{"compound": "BaIrF6", "space_group": "No. 166", "method": "r²SCAN", "formation energy relative to the convex hull [meV/atom]": 0.0, "E_coh per atom [eV per atom]": 4.53, "density [g cm⁻³]": 6.25, "spin-orbit-corrected formation energy per atom [eV per atom]": -2.750}
{"compound": "SrAl2O4", "space_group": "P63", "method": "r²SCAN", "highest lattice vibrational frequency [cm-1]": 934, "highest Γ-point LO phonon wavenumber [cm-1]": 934, "first moment of the normalized phonon density of states [cm-1]": 425, "TD derived from the average phonon frequency [K]": 815, "maximum phonon gap [cm-1]": 24, "ZPVE [meV/atom]": 79.0}
{"compound": "Cu4SnP10", "space_group": "No. 160", "method": "r²SCAN", "a-axis CTE at 300 K [×10⁻⁶ K⁻¹]": 9.1, "axial thermal expansivity (1/b)(db/dT) at 300 K [×10⁻⁶ K⁻¹]": 9.1, "c-axis CTE at 300 K [×10⁻⁶ K⁻¹]": 10.5}
{"compound": "NaInSe2", "space_group": "No. 166", "method": "r2SCAN+rVV10", "formation energy [eV per atom]": -1.02}